Simulation summary

At the PBEsol level, PdPtGe₂ [Pmn2₁] shows a volume of the conventional unit cell of 128.1 Å³, a number of atoms in the cell of 8 and a volume per atom of 16.01 Å³.